DFT results

half-Heusler NiMnSb (F-43m); HSE; Debye temperature θ_D 328 K [expt.: Debye temperature 312 K (bulk value, inelastic neutron scattering)]